* C11H9CeN2O7 (space group P-1): r2SCAN+rVV10 exfoliation energy 20.1 meV/Å², exfoliation energy 24 meV/atom, layer ionisation energy 3.24 eV, layer electron affinity 2.38 eV
* Cs2MgH4 (cesium magnesium hydride) (space group I4/mmm), at a temperature of 300 K: DFT-r2SCAN lattice thermal conductivity 4.8 W/(m K), isotopically pure lattice thermal conductivity 4.9 W/(m K), lattice thermal conductivity in 100 nm grains 3.2 W/(m K), lattice thermal diffusivity 3.6 mm²/s, isochoric heat capacity 1.33 MJ/(m³ K), heat capacity weighted anharmonic linewidth percent of frequency 5.3